tetragonal ordered Hf₀.₅Ti₀.₅In [P4/mmm] by r2SCAN meta-GGA → energy above hull 7 meV/atom, cohesive energy 4.21 eV/atom, states at Fermi level 0.51 per eV per atom, unenhanced Sommerfeld coefficient 2.38 mJ/(mol K²), density 9.30 g/cm³, formation energy with spin-orbit coupling -0.256 eV/atom
triclinic ordered Hf₀.₈₇₅Zr₀.₁₂₅O₂ [P1] by r2SCAN meta-GGA → isochoric heat capacity (50 K) 7.8 J/(mol K), isochoric heat capacity (100 K) 21.9 J/(mol K), isochoric heat capacity (200 K) 44.1 J/(mol K), isochoric heat capacity (298 K) 56.4 J/(mol K), isochoric heat capacity (600 K) 69.0 J/(mol K), isochoric heat capacity (1000 K) 72.6 J/(mol K)
Co2ZnAl3 [P4/mmm] by PBEsol+DMFT → electronic heat capacity coefficient γ 18.144 mJ/(mol K²)
orthorhombic Y₂Pt₄Al₃ [Cmce] by r2SCAN meta-GGA → energy above hull 0.0 meV/atom, cohesive energy 5.89 eV/atom, states at Fermi level 0.48 per eV per atom, unenhanced Sommerfeld coefficient 10.08 mJ/(mol K²), density 10.8 g/cm³, formation energy with spin-orbit coupling -1.238 eV/atom
rhombohedral Co₄Pd(101̄1) [R3̄m], 4.4 Å thick by PBEsol+DMFT → electronic heat capacity coefficient γ 155.55 mJ/(mol K²)
orthorhombic Li₂B₂S₅ [Cmcm] by r2SCAN meta-GGA → vibrational entropy (50 K) 20.7 J/(mol K), vibrational entropy (100 K) 62.1 J/(mol K), vibrational entropy (200 K) 142.2 J/(mol K), vibrational entropy (298 K) 206.1 J/(mol K), vibrational entropy (600 K) 341.1 J/(mol K), vibrational entropy (1000 K) 450.0 J/(mol K)
tetragonal NiAgAu [P4/nmm] by r2SCAN meta-GGA → energy above hull 91 meV/atom, cohesive energy 3.61 eV/atom, states at Fermi level 0.62 per eV per atom, unenhanced Sommerfeld coefficient 4.41 mJ/(mol K²), density 13.32 g/cm³, formation energy with spin-orbit coupling 0.032 eV/atom
Co₃Sn₂ with Pd substituted for 4 of the 12 Co atoms by r2SCAN meta-GGA (remark: it fails the test of stability) → volume change on forming from the elements -10.6 %, heat of formation -0.145 eV/atom, energy above competing phases 0.10 eV/atom
tetragonal Cr₈Co [I4/mmm], biaxially strained by +1.5% in the (001) plane by PBEsol+DMFT → electronic heat capacity coefficient γ 60.192 mJ/(mol K²)
tetragonal La₂MnPt₃Si₄ [P4̄m2] by r2SCAN meta-GGA → energy above hull 0.0 meV/atom, cohesive energy 5.76 eV/atom, states at Fermi level 0.38 per eV per atom, unenhanced Sommerfeld coefficient 9.0 mJ/(mol K²), density 9.33 g/cm³, formation energy with spin-orbit coupling -1.080 eV/atom
monoclinic La₂Mg₂In [C2/m] by r2SCAN meta-GGA → energy above hull 78 meV/atom, cohesive energy 3.04 eV/atom, states at Fermi level 0.77 per eV per atom, unenhanced Sommerfeld coefficient 9.10 mJ/(mol K²), density 5.10 g/cm³
RhPt4 [I4/m] by PBEsol+DMFT → electronic heat capacity coefficient γ 29.480 mJ/(mol K²)
cubic TiAg [Pm3̄m] by PBEsol+DMFT → electronic heat capacity coefficient γ 22.00 mJ/(mol K²)
monoclinic Ba₄PdPt [C2/c] by r²SCAN+rVV10 → energy above hull 30 meV/atom, cohesive energy 3.76 eV/atom, states at Fermi level 0.51 per eV per atom, unenhanced Sommerfeld coefficient 7.14 mJ/(mol K²), density 5.37 g/cm³, formation energy with spin-orbit coupling -0.490 eV/atom
TiMo4 [R-3m] by PBEsol+DMFT → electronic heat capacity coefficient γ 6.565 mJ/(mol K²)
CaPtP2 [P2/m] by r2SCAN meta-GGA → energy above hull 84 meV/atom, cohesive energy 4.65 eV/atom, states at Fermi level 0.08 per eV per atom, unenhanced Sommerfeld coefficient 0.76 mJ/(mol K²), density 6.17 g/cm³, formation energy with spin-orbit coupling -1.005 eV/atom